Simulation summary

## K4IrAgSn9 [Fmm2]
Slack's formula on r2SCAN+rVV10's elastic constants results
κ<sub>lat</sub> at 300 K from Slack's equation: 0.1 W m-1 K-1